1. MnFeCoSi in F-43m, #216: r²SCAN+rVV10 magnetic moment 4.0 μB per formula unit
2. Eu3SnI8 in Pm, #6: r²SCAN+rVV10 (remark: the magnetic order is undecided) magnetic moment 21.0 μB per formula unit
3. VO2 in P63mc, #186: BEEF-vdW (remark: another spin order may be lower) magnetic moment 1.00 μB per formula unit
4. Cd3SiO5 in P4/nmm, #129: DFT-r2SCAN magnetic moment 0.00 μB per formula unit